Simulation summary

- YZrBi (space group P4/nmm): r2SCAN+rVV10 ħω_p 3.25 eV, rms Fermi velocity ⟨v_F²⟩^(1/2) 3.66 ×10⁵ m/s, ρ·λ 19.4 ×10⁻¹⁶ Ω m², min. plasma freq. 1.82 eV, plasma frequency along the direction where it is highest 3.77 eV, ρλ product along the best axis 14.8 ×10⁻¹⁶ Ω m²